| Compound | Space group | Case | Theory | Calculated band-gap energy [eV] | measured |
|---|---|---|---|---|---|
| rhombohedral BaTiO<sub>3</sub> | R3m, No. 160 | biaxially strained by +1.5% in the (0001) plane, cell otherwise fixed | GW (G0W0@LDA) | 4.16 | unstrained BaTiO3 (tetragonal, P4mm): band gap = 3.2 eV (approximate) |
| rock-salt AgBr | Fm-3m | - | HSE06+D3 | 2.02 | band gap = 2.68 eV |
| tetragonal PbTiO<sub>3</sub> | - | - | rSCAN | 2.09 | - |
| K<sub>3</sub>In<sub>2</sub>Bi<sub>3</sub> | Cmcm, No. 63 | - | r2SCAN+rVV10 | 0.00 | - |
| Hf<sub>3</sub>ZrN<sub>4</sub> | P-6m2, No. 187 | - | GGA-PBE | 0.00 | - |
| KF | Fm-3m, No. 225 | (001) in-plane biaxial strain of -1% | PBE0@PBE | 9.25 | unstrained KF (rocksalt, Fm-3m): band gap = 10.7 eV |
| PaOSe | P4/nmm, No. 129 | - | r²SCAN | 0.00 | - |
| LiNbO<sub>3</sub> | P-3, No. 147 | - | HSE | 5.53 | LiNbO3 (R3c): optical gap = 3.68 eV (direct, stoichiometric composition) |
| HfZr4V2N7 | Cm | +1% biaxial strain in the (001) plane | GGA-PBEsol | 0.00 | - |
| Sr<sub>2</sub>ZnN<sub>2</sub> | I4/mmm, No. 139 | - | HSE | 1.69 | - |
| Ca5Ti2As6 | Pbam | - | HSE | 1.38 | - |
| LiBe<sub>4</sub> | P-3m1, No. 164 | - | r²SCAN | 0.00 | - |
| L12 ScAl<sub>3</sub> | - | biaxially strained by +1.5% in the (001) plane, cell otherwise fixed | DFT-LDA | 0.00 | - |
| SiPN3 | Cm | - | HSE | 5.22 | - |
| Cs<sub>2</sub>Pb<sub>2</sub>O<sub>3</sub> | R-3m, No. 166 | - | HSE | 1.97 | - |
| w-BN | P63mc | - | HSE03 | 6.27 | BN (hexagonal, P63/mmc): band gap = 6.0 eV |
| CuZn2AlSe4 | I-42m | - | HSE | 2.19 | - |
| ScInAlN<sub>3</sub> | P3m1, No. 156 | - | r2SCANh | 2.85 | - |
| CuBe<sub>2</sub>GaS<sub>4</sub> | I-42m, No. 121 | - | HSE | 3.41 | - |
| IrCuAl2 | P4/mmm | - | r2SCAN+SOC | 0.00 | - |
| rock-salt BaSe | - | under 8 GPa pressure | GW (G0W0@PBEsol) | 2.64 | BaSe (Fm-3m) at ambient pressure: band gap = 3.7 eV |
| GeSiO<sub>4</sub> | I4<sub>1</sub>/a, No. 88 | lattice parameters set to ZrSiO<sub>4</sub> values | BLYP | 0.40 | - |
| Sn<sub>6</sub>PbSi<sub>3</sub> | Cm, No. 8 | uniaxial strain ε = -4.5% along [100] | GGA-PBEsol | 0.00 | - |
| TiVTc<sub>2</sub> | Fm-3m, No. 225 | - | r2SCAN+rVV10 | 0.00 | - |